Simulation summary

BeS₂ (Pa3̄), wavelength: 589; HSE06 with independent particles; optical absorption coefficient at 589 nm (HSE06 bands): 0 per μm; HSE06 high-frequency dielectric constant in the independent-particle approximation: 7.50